DFT results

| formula | symmetry | functional | bulk elastic modulus [GPa] |
|---|---|---|---|
| HfTi<sub>3</sub>NbN<sub>5</sub> | No. 160 | r2SCAN | 290 |
| TiW2Sn | Ama2 | PBEsol | 214 |
| YbRu<sub>2</sub>P<sub>2</sub> | No. 139 | r2SCAN | 144 |
| PdZn<sub>5</sub> | No. 189 | r2SCAN | 118 |
| Cu2RhCo4Ni | P4/mmm | MACE-MPA-0 (machine-learned potential) | 183 |
| Y<sub>2</sub>Mg<sub>3</sub>Au<sub>2</sub> | No. 12 | r2SCAN | 68 |
| HfTeH2 | R3m | optB88-vdW | 93 |
| Li<sub>2</sub>SnS<sub>3</sub> | No. 44 | PBEsol | 34 |
| SrMgPd<sub>2</sub>In<sub>4</sub> | No. 38 | r2SCAN | 67 |
| Sr<sub>8</sub>Sb<sub>5</sub>I | No. 82 | r2SCAN+rVV10 | 34 |
| Zr<sub>2</sub>MoAu | No. 123 | r2SCAN | 147 |
| Ni5RhCu2 | Immm | r2SCAN | 207 |
| NaFe<sub>2</sub>(SO<sub>3</sub>)<sub>2</sub>(OH)·H<sub>2</sub>O | No. 2 | r2SCAN+U+rVV10 | 49 |
| Ta<sub>4</sub>Nb<sub>2</sub>C<sub>5</sub> | No. 12 | r2SCAN | 272 |
| K<sub>2</sub>IrBr<sub>5</sub> | No. 123 | MACE-MPA-0 (machine-learned potential) | 11 |
| VNiAl | No. 63 | r2SCAN | 156 |